Simulation summary

r2SCAN meta-GGA gives Ag4AlCa2Zn3 in P-4m2 a first-neighbor distance r(Ag–Zn) of 2.55 angstrom, a first-neighbor distance r(Ag–Al) of 2.64 angstrom and a first-neighbor distance r(Ca–Ag) of 3.23 angstrom.

r2SCAN+U predicts that F5Fe2LiO in Pc has a first-neighbor distance r(Fe–O) of 1.81 angstrom, a first-neighbor distance r(Fe–F) of 1.97 angstrom and a first-neighbor distance r(Li–O) of 2.01 angstrom.

r2SCAN meta-GGA predicts that ScY5 in Cmmm has a first-neighbor distance r(Y–Sc) of 3.52 angstrom and a shortest Y–Y bond length of 3.52 angstrom.

r2SCAN meta-GGA gives MnSe3SnV in Cmcm a first-neighbor distance r(V–Se) of 2.49 angstrom, a first-neighbor distance r(Mn–Se) of 2.51 angstrom and a first-neighbor distance r(Sn–Se) of 2.65 angstrom.